Calculated properties

| Crystal | Space group | Functional | Result |
|---|---|---|---|
| Ta4FeGa | P4/mcc | r2SCAN | Vzz at the Ta nucleus 11.3 ×10²¹ V/m²; (Vxx − Vyy)/Vzz at the Ta site 0.24; Ta quadrupolar coupling magnitude 869 MHz; highest ν_NQR(Ta) 185 MHz; Vzz at the Fe nucleus 1.75 ×10²¹ V/m²; (Vxx − Vyy)/Vzz at the Fe site 0.00 |
| ZrTa14W | Cmmm | r2SCAN | electronic density of states N(EF) with SO coupling 1.29 per eV per atom; E_coh with spin-orbit coupling 7.37 eV atom⁻¹ |